Simulation summary

DFT-LDA predicts that NiRh<sub>4</sub>La<sub>2</sub>As<sub>3</sub> (P-4m2, tetragonal) has a total spin moment of 0.02 μB per formula unit. r²SCAN gives Tc<sub>2</sub>Os<sub>2</sub>Ca<sub>3</sub>O<sub>12</sub> (P1, triclinic) a total spin moment per formula unit of 0.00 μB. r²SCAN predicts that GaIr<sub>3</sub>YCa (R3m, rhombohedral) has a net magnetic moment of 0.00 μB/formula unit. GGA-PBE gives ZnCuO<sub>2</sub> (P3m1, trigonal) (remark: another spin order may be lower) a total magnetic moment of 0.64 μB per formula unit.